DFT results

According to PBE, SiSn (P3m1) has a unit cell volume of 222.8 Å³ and a number of formula units Z of 4. According to r2SCAN+rVV10, YAg2NaBr6 (R3) has a unit cell volume (hexagonal axes) of 857.4 Å³ and a number of formula units Z of 3. At the r²SCAN level, Mn3Ti3Sc2P4 (Pmm2) (remark: doubtful) shows a unit cell volume (Z = 1) of 180.3 Å³. At the PBEsol level, AlBaSi (P-6m2) shows a unit cell volume of 80.66 Å³ and a number of atoms in the cell of 3. According to r2SCAN+rVV10, NbSn2Te6 (C2/m) has a unit cell volume (Z = 2) of 555.6 Å³. At the r²SCAN level, KCNSe (P21/c) shows a unit cell volume of 394.5 Å³ and a number of atoms in the cell of 16. According to r²SCAN, Lu3AlN (Pm-3m) has a unit cell volume (5 atoms) of 98.62 Å³ and a volume per atom of 19.72 Å³. At the PET-OMat-S (machine-learned potential) level, NiCoRuSi6 (P3m1) shows a unit cell volume (9 atoms) of 124.1 Å³. At the PET-OMat-S (machine-learned potential) level, VTiGe2 (Immm) shows a unit cell volume (8 atoms) of 123.0 Å³. According to r²SCAN, TaZrGaO6 (P321) has a unit cell volume of 302.9 Å³ and a number of atoms in the cell of 27. According to rigid-ion Morse (force field), SnMg2O4 (Pbam) has a unit cell volume (14 atoms) of 156.3 Å³ and a volume per atom of 11.17 Å³. According to r²SCAN, Ga2InGe3 (Imm2) has a unit cell volume of 277.8 Å³ and a number of atoms in the cell of 12. According to revPBE, EuIr2Si2 (I4/mmm) has a unit cell volume of 175.1 Å³ and a number of atoms in the cell of 10. According to SevenNet-0 (machine-learned potential), Cd2LaKO4 (P4/mmm) has a unit cell volume (8 atoms) of 134.7 Å³ and a volume per atom of 16.84 Å³. According to r²SCAN, Ti2TaHf3N6 (C2/m) has a unit cell volume (24 atoms) of 258.7 Å³. According to PBEsol, Pt2NbZr (Amm2) has a unit cell volume of 137.3 Å³, a number of atoms in the cell of 8 and a volume per atom of 17.16 Å³. According to rev-vdW-DF2, PbSi7C4Ge4 (P3m1) has a unit cell volume (16 atoms) of 253.2 Å³ and a volume per atom of 15.83 Å³. According to r²SCAN, Ni2TiZr (R-3m) has a unit cell volume (hexagonal axes) of 184.1 Å³ and a number of atoms in the cell of 12. At the r²SCAN level, Hf2MoWO10 (Pm) shows a unit cell volume (14 atoms) of 235.8 Å³. According to r2SCANh, HgSO4 (C2/c) has a unit cell volume of 317.5 Å³, a number of atoms in the cell of 24 and a volume per atom of 13.23 Å³. At the r²SCAN level, AuCu3-type Pd3Sc shows a unit cell volume of 63.08 Å³ and a number of formula units Z of 1. At the optB88-vdW level, SnBa2OS3 (Immm) shows a unit cell volume of 352.0 Å³ and a number of atoms in the cell of 14. According to PBEsol, NbAg2NaTe4 (I-42m) has a unit cell volume (16 atoms) of 526.2 Å³. At the r²SCAN level, YCo (Pm-3m) shows a unit cell volume of 38.98 Å³ and a number of atoms in the cell of 2. According to r²SCAN, Dy2SrO4 (Pnma) has a unit cell volume of 408.2 Å³ and a number of atoms in the cell of 28. According to PET-MAD-S 1.6 (machine-learned potential), Au2Cu3 (R-3m) has a unit cell volume (hexagonal axes, Z = 3) of 222.4 Å³ and a volume per atom of 14.83 Å³. According to MACE-MPA-0+D3(BJ) (machine-learned potential), Se (P3221) has a unit cell volume (9 atoms) of 267.3 Å³ and a volume per atom of 29.70 Å³. According to r²SCAN, AuKPSe3 (C2/m) has a unit cell volume of 665.3 Å³ and a number of formula units Z of 4. According to r²SCAN, SrH2PbO2BrCl (Cm) has a unit cell volume (Z = 2) of 300.1 Å³. According to r2SCAN+rVV10, Cu2Rh4ZrHf5 (I4/mmm) has a unit cell volume of 406.3 Å³, a number of formula units Z of 2 and a volume per atom of 16.93 Å³. At the r2SCAN+rVV10 level, P4H6F6O2 (C2) shows a unit cell volume of 446.8 Å³, a number of atoms in the cell of 36 and a volume per atom of 12.41 Å³. According to r²SCAN, Al6Ge (P-4m2) has a unit cell volume (Z = 11) of 1307 Å³.